Bi2Te2O7 (C2/m) by DFT (r2SCAN) => volume of the unit cell 370.5 Å³, number of atoms in the cell 22
GeNb2SiSb2 (P-4m2) by DFT-PBEsol => conventional cell volume (6 atoms) 109.6 Å³, volume per atom 18.27 Å³
Ni2ZrAs2 (I4/mmm) by MACE-MPA-0 (machine-learned potential) (remark: doubtful: it relaxed to a cell whose proportions differ from the given one's by over 8%) => volume of the unit cell 153.1 Å³, number of formula units Z 2
TbCuOSe (P4/nmm) by DFT (r2SCAN) => cell volume 131.4 Å³, number of atoms in the cell 8